{"compound": "hexagonal Nb3 Sb1 Te3", "space_group": "P6₃/m", "method": "DFT (r2SCAN)", "conventional cell volume (14 atoms) [Å³]": 364.7}
{"compound": "Cd3MnTe4", "space_group": "Pmm2", "method": "DFT (r2SCAN)", "conventional cell volume [Å³]": 274.2, "number of atoms in the cell": 8}
{"compound": "cubic ZrO2", "space_group": "Fm-3m", "method": "r²SCAN+rVV10", "conventional cell volume [Å³]": 131.0, "number of atoms in the cell": 12, "volume per atom [Å³]": 10.92}
{"compound": "tetragonal Pb1 Se5 Sr4", "space_group": "I4/m", "method": "SOGGA11", "conventional cell volume [Å³]": 623.4, "number of atoms in the cell": 20}
{"compound": "MnNi2Zn", "space_group": "R-3m", "method": "DFT (r2SCAN)", "remark": "not the ground state", "conventional cell volume (hexagonal axes) [Å³]": 143.2, "number of atoms in the cell": 12, "volume per atom [Å³]": 11.93}
{"compound": "trigonal Al4 Cu1 Rh1", "space_group": "P3m1", "method": "r²SCAN+D3(BJ)", "conventional cell volume (Z = 1) [Å³]": 86.34}
{"compound": "rhombohedral Bi4 S3 Te3", "space_group": "R3m", "method": "r²SCAN+rVV10", "conventional cell volume (hexagonal axes) [Å³]": 909.6, "number of formula units Z": 3, "volume per atom [Å³]": 30.32}
{"compound": "monoclinic Al1 Cs1 S2", "space_group": "C2/c", "method": "SevenNet-l3i5 (machine-learned potential)", "conventional cell volume (Z = 4) [Å³]": 523.9, "volume per atom [Å³]": 32.74}